Simulation summary

With r2SCAN meta-GGA, we obtain for monoclinic Ba2Zn2(PO4)2(SeO3) (P21/c) a unit cell volume of 1054 Å³, a number of atoms in the cell of 72 and a volume per atom of 14.64 Å³.
Calculations on rhombohedral Cd2HgO3 (R-3m) with SevenNet-0 (machine-learned potential) yield a unit cell volume (hexagonal axes, Z = 3) of 286.2 Å³.
Calculations on orthorhombic Pd4Cu4Au3 (Immm) with r2SCAN meta-GGA yield a unit cell volume of 318.6 Å³ and a number of atoms in the cell of 22.
With DFT (PBEsol), we obtain for chalcopyrite CuBSe2 a unit cell volume of 265.7 Å³ and a number of atoms in the cell of 16.
With r2SCAN meta-GGA, we obtain for hexagonal PtAu (P63/mmc) a unit cell volume (Z = 2) of 65.38 Å³.
Calculations on BaSrV2O7 (C2) with vdW-DF-C09 yield a unit cell volume (Z = 2) of 364.5 Å³ and a volume per atom of 16.57 Å³.
With SevenNet-l3i5+D3(BJ) (machine-learned potential), we obtain for monoclinic Ga3AlPAs3 (Cm) a unit cell volume of 353.6 Å³ and a number of formula units Z of 2.
Calculations on monoclinic LaSnBi2 (C2/m) with PET-OMat-S (machine-learned potential) yield a unit cell volume (Z = 2) of 243.5 Å³.